Simulation summary

According to r²SCAN+rVV10 and r²SCAN, Ba4TiP4 (space group P-43n) has a Froehlich coupling parameter of the electron polaron of 1.60, an e⁻ polaron binding energy of 48 meV, an effective mass of the electron polaron of 1.3 m_e, a hole Fröhlich coupling constant of 1.83, a polaron binding energy for holes of 55 meV and a polaron mass for holes of 1.9 m_e.
At the r²SCAN+rVV10 level, AlSnAsO$_4$ (space group Pnma, No. 62) shows a D$_{calc}$ of 5.22 g/cm^3, a decomposition energy ΔE$_d$ (compound minus competing phases) of 117 meV atom⁻¹ and a cohesive energy of 5.17 eV per atom.
According to DFT-r2SCAN, Cu$_2$AlSe$_2$S (space group Cc, No. 9) has an EFG V$_{zz}$ (Al) of -1.05 ×10²¹ V/m², a quadrupole asymmetry parameter for aluminum of 0.70, an Al quadrupolar coupling constant C$_Q$ (absolute value) of 3.71 MHz, a highest ν$_{NQR}$(Al) of 1.03 MHz, an EFG V$_{zz}$ (S) of 1.82 ×10²¹ V/m² and a quadrupole asymmetry parameter for sulfur of 0.40.
According to PBEsol+D3(BJ), RbBaBr$_3$ (space group Pmmn, No. 59) has an incompressibility of 20 GPa.
At the DFT-PBEsol level, In4GaP5 (space group Imm2) (remark: doubtful) shows a direction-averaged optical dielectric constant of 11.40, an average lattice thermal conductivity at 300 K of 32.27 W/m-K, an isotopically pure lattice thermal conductivity κ$_{pure}$ at 300 K, averaged over x, y and z of 32.67 W/m-K and a long-wavelength index of refraction (isotropic average) of 3.377.
At the r²SCAN+rVV10 level, C$_{13}$H$_9$N$_5$O$_5$Zn (space group C2/c, No. 15) shows an elastic constant C$_{44}$ of 11.6 GPa, an elastic constant C$_{55}$ of 18.0 GPa, an elastic constant C$_{66}$ of 12.3 GPa, an elastic constant C$_{15}$ of -35.4 GPa, an elastic constant C$_{25}$ of -7.4 GPa and an elastic constant C$_{35}$ of -7.8 GPa.
According to PBEsol + spin-orbit coupling, 1T-silicon ditelluride has a TCR at 300 K of 0.35 % per K, a ρ(77 K) of 13 micro-ohm cm, a 300 K resistivity of a 8 nm line along the most conductive of the three axes of 65 micro-ohm cm, a 300 K current-weighted mean free path of conduction electrons of 3.7 nm, a Drude momentum relaxation time at 300 K of 5.3 fs and a Wiedemann–Franz electronic thermal conductivity at 300 K of 11 W/m-K.
At the r²SCAN+rVV10 level, Hg$_2$GeO$_4$ (space group Fddd, No. 70) shows an energy above hull (E$_{hull}$) of 18 meV atom⁻¹, a cohesive energy of 3.47 eV per atom, a D$_{calc}$ of 8.90 g/cm^3 and a formation energy per atom including spin-orbit coupling of -1.048 eV per atom.
At the DFT-r2SCAN level, CuAgAu (space group P21/m) shows an imaginary dielectric function ε$_2$ (interband only) at 3 eV of 6.6 and an imaginary dielectric function ε$_2$ (interband only) at 5 eV of 4.4.
At the r²SCAN+U level, HgNi$_2$F$_6$ (space group P$\bar{3}$1m, No. 162) shows a conduction-band density-of-states effective mass of 0.52 m_e, an effective density of states in the conduction band at 300 K of 9.3e+18 cm⁻³, a splitting between the lowest CB and the next like-spin CB of 2.56 eV, a hole eff. mass of 3.8 m_e, a valence band DOS mass of 5.8 m_e and a 300 K effective density of valence-band states N$_V$ of 3.5e+20 cm⁻³.
According to SOGGA11, ordered PbS$_{0.25}$Se$_{0.5}$Te$_{0.25}$ (space group R3m, No. 160) has a formation energy per atom of -0.5 eV per atom.
According to r²SCAN+rVV10, ZnMnAl$_4$Se$_8$ (space group P$\bar{4}$, No. 81) (temperature: 300 K) has a frequency at 50% cumulative lattice thermal conductivity for 100 nm grains of 51 cm⁻¹ and a frequency at 90% cumulative lattice thermal conductivity for 100 nm grains of 110 cm⁻¹.